Calculated properties

Experimentally, Al2Sc (C15 (Cu2Mg type), Fd-3m) has a band gap of 0 eV (a metal, no gap).
Task: estimate the MVS result for Al2Sc (P63/mmc).
Answer: calculated bandgap energy 0.0 eV

Q: What does r²SCAN give for Al6Ga2Ir (P-62m)?
A: The calculated bandgap energy is 0.0 eV.

Q: What does HSE give for KZn4AsP2 (R-3m)?
A: The calculated bandgap energy is 1.2 eV.

Q: What does HSE give for MoDyB4 (Pbam) (remark: 4f levels left out)?
A: The calculated bandgap energy is 0.5 eV.

Task: estimate the vdW-DF2 result for CoRu2 (P-62m).
Answer: calculated bandgap energy 0.0 eV

Task: estimate the HSE result for NiAg2CaF6 (Pmmn).
Answer: calculated bandgap energy 3.6 eV

As measured, LaS (Fm-3m) has a band gap of 0 eV (a metal, no gap).
Q: What does HSE give for rock-salt LaS (Fm-3m)?
A: The calculated bandgap energy is 0.0 eV.

Q: What does HSE give for a random alloy of Cu1.083Ag1.917PSe4 (Pmn21)?
A: The calculated bandgap energy is 1.3 eV.

Task: estimate the HSE result for LuOBr (R-3m).
Answer: calculated bandgap energy 5.1 eV

Q: What does HSE give for ZnLi2SiTe4 (I-42m)?
A: The calculated bandgap energy is 1.8 eV.

Task: estimate the GGA-PBEsol result for MnGe2 (C2/m).
Answer: calculated bandgap energy 0.0 eV

Task: estimate the B3LYP result for Al3InAs3P (Amm2).
Answer: calculated bandgap energy 2.5 eV

Task: estimate the r²SCAN result for HfCo15Ga16 (Fm-3m).
Answer: calculated bandgap energy 0.0 eV

Task: estimate the HSE result for Cu2YSr2TlO7 (P4/mmm).
Answer: calculated bandgap energy 2.2 eV

Q: What does HSE give for Mn2Pb7Si6O21 (R-3)?
A: The calculated bandgap energy is 3.8 eV.

Task: estimate the HSE result for ReAlO4 (C2/m).
Answer: calculated bandgap energy 0.8 eV

Task: estimate the HISS+SOC result for Sn2Ni3Cu3 (Fmmm) (-3% biaxial strain in the (100) plane).
Answer: calculated bandgap energy 0.0 eV

Q: What does HSE give for NaNiUSe3 (Cmcm)?
A: The calculated bandgap energy is 1.3 eV.

Task: estimate the r²SCAN result for AuTa4C2S (P-6m2).
Answer: calculated bandgap energy 0.0 eV

Task: estimate the HSE result for KCO2N5 (P21/c).
Answer: calculated bandgap energy 4.2 eV

Measurements on Bi2Te3 (rhombohedral) find a band gap of 0.15 eV (approximate).
Task: estimate the GGA-PBEsol result for Bi2Te3 (P21/m).
Answer: calculated bandgap energy 0.8 eV

Q: What does GGA-PBEsol give for La2As4O8BrCl (I4/mmm)?
A: The calculated bandgap energy is 0.3 eV.

Task: estimate the HSE result for NbTa3TiC4 (Cm).
Answer: calculated bandgap energy 0.0 eV

Q: What does HSE give for Ga8La16AsN23 (P2)?
A: The calculated bandgap energy is 2.0 eV.